With r2SCANh, we obtain for Cs$_4$TlZr$_7$Ti$_4$Nb$_7$O$_{42}$ [P1] a unit cell volume of 1112 Å³, a number of formula units Z of 1 and a volume per atom of 17.11 Å³. Calculations on TiTa$_2$ [P4$_2$/mnm] with r2SCAN meta-GGA yield a unit cell volume of 531.9 Å³ and a number of atoms in the cell of 30. With HSE06 hybrid DFT, we obtain for silver tetrachlorogallate [I$\bar{4}$] a unit cell volume of 386.2 Å³ and a number of atoms in the cell of 12. With r2SCAN meta-GGA, we obtain for Sr$_2$CoAsN [P4/mmm] a unit cell volume of 106.7 Å³ and a number of atoms in the cell of 5. With DFT (PBEsol), we obtain for Ba$_2$Sn$_3$O$_8$ [C2/m] a unit cell volume (Z = 2) of 418.1 Å³. Calculations on ZnCo [Pm$\bar{3}$m] with PET-OMat-S (machine-learned potential) yield a unit cell volume (2 atoms) of 23.89 Å³ and a volume per atom of 11.95 Å³. With r2SCAN meta-GGA, we obtain for K$_2$Al$_2$O(PO$_4$)$_2$ [P$\bar{1}$] a unit cell volume of 220.8 Å³, a number of atoms in the cell of 15 and a volume per atom of 14.72 Å³. Calculations on La$_2$Tl$_2$V$_3$O$_{10}$ [I4/mmm] with PBE+U yield a unit cell volume of 482.5 Å³ and a number of formula units Z of 2. With r2SCAN meta-GGA, we obtain for Y5ThN4 [C2/m] a unit cell volume of 378.4 Å³, a number of formula units Z of 2 and a volume per atom of 18.92 Å³. With DFT-LDA, we obtain for PbSiCSn [R3m] a unit cell volume (hexagonal axes) of 481.8 Å³ and a number of atoms in the cell of 24. Calculations on RuCuAl$_6$ [Fm$\bar{3}$m] with r2SCAN meta-GGA yield a unit cell volume of 455.6 Å³, a number of formula units Z of 4 and a volume per atom of 14.24 Å³. With DFT (PBEsol), we obtain for monoclinic InGaAl4P2Sb4 [Cm, No. 8] a unit cell volume (Z = 2) of 640.2 Å³.